First-principles data

Mg2B24C [P-4n2], Va_Mg, growth environment most conducive to this defect, lattice site 2c (0, 0.5, 0.25); r²SCAN with HSE06 band edges (remark: further charges may be stable); formation energy with Fermi level at valence band top (charge -1): 2.39 eV; formation energy with Fermi level at valence band top (charge -2): 2.60 eV
CdZn4O5 [I-4m2], Li_Cd, at the chemical potential limit most favorable to the defect; r²SCAN with HSE06 band edges (remark: further charges may be stable); formation energy with Fermi level at valence band top (charge +1): 1.61 eV; formation energy with Fermi level at valence band top (charge 0): 1.43 eV; formation energy with Fermi level at valence band top (charge -1): 1.71 eV